Computed values

Crystal, Space group, System, Theory, Remark, Lattice thermal conductivity [W m-1 K-1], Lattice thermal conductivity without isotope scattering [W m-1 K-1], κ_lat (grain size 100 nm) [W m-1 K-1], Lattice thermal diffusivity [mm²/s], Isochoric volumetric heat capacity [MJ/(m³ K)], Anharmonic phonon line width in % of frequency (heat-capacity-weighted average)
Bi2RuO6, P42/mnm, at 300 K, r2SCAN, "metallic, and in good metals electrons carry most of the heat; the lattice part leaves out scattering by electrons, so may be too high", 3.2, 3.2, 2.7, 1.3, 2.51, 4.0
SrAl4S7, Pmn21, at 600 K, r2SCAN, -, 0.73, 0.73, 0.70, 0.43, 1.71, 6.8
Ba2TiSnO6, Fm-3m, at 600 K, r2SCAN, -, 4.1, 4.1, 3.3, 1.4, 2.92, 5.0
RbTmO₂, R3̄m, at 600 K, r2SCAN, -, 4.0, 4.1, 3.4, 1.7, 2.44, 4.1